DFT results

We ran PBEsol on rhombohedral titanium bismuth aluminum oxide (TiBi2AlO6) (R3) and found that its unit cell volume (hexagonal axes, Z = 3) is 348.0 Å³.

We ran r²SCAN on cubic Cm2Sn2O7 (Fd-3m) and found that its unit cell volume is 1185 Å³ and its number of atoms in the cell is 88.

We ran r²SCAN on cubic Li-Zr-Cu compound LiZrCu4 (F-43m) and found that its volume of the unit cell (Z = 4) is 330.7 Å³.

We ran PBEsol on monoclinic Cs2LiGaH5F (Cm) and found that its cell volume is 321.9 Å³ and its number of formula units Z is 2.

We ran PBEsol on tetragonal barium strontium indium carbide (Ba2SrInC) (P4/mmm) and found that its unit cell volume (5 atoms) is 164.5 Å³.

When tetragonal Ni-Mn-Ga compound Ni2MnGa (I4/mmm) is calculated with PBE, the cell volume V (Z = 2) is 97.63 Å³.

We ran r²SCAN on Cd5Cu (P4/mmm) and found that its volume of the conventional unit cell (6 atoms) is 117.8 Å³.

We ran revPBE+D3 on tetragonal cerium vanadate (CeVO4) (I4_1/amd) and found that its unit-cell volume (24 atoms) is 345.6 Å³.